{"compound": "Hf3TiN4", "space_group": "Cmmm, no. 65", "system": "V_N^{0} defect (next to 4 Hf and 2 Ti), 32-atom supercell", "method": "r²SCAN", "density of electronic states g(E) within roughly 0.4 eV on either side of the Fermi level [states/eV per atom]": 0.360}
{"compound": "TaSi2", "space_group": "P3112", "system": "Cr substituting for Ta, 1 in 9", "method": "r²SCAN", "density of electronic states g(E) within roughly 0.4 eV on either side of the Fermi level [states/eV per atom]": 0.295}
{"compound": "La3PdPtGe2", "space_group": "C2/c, no. 15", "method": "OFR2", "density of electronic states g(E) within roughly 0.4 eV on either side of the Fermi level [states/eV per atom]": 0.796}
{"compound": "GeSi4C2", "space_group": "R3m", "system": "+1.5% biaxial strain in the (0001) plane, other dimensions held", "method": "GFN1-xTB (tight binding)", "density of electronic states g(E) within roughly 0.4 eV on either side of the Fermi level [states/eV per atom]": 0.158}